Zn2HfPbO6 (R3) by DFT-PBEsol -> unit cell volume (hexagonal axes) 355.1 Å³, number of formula units Z 3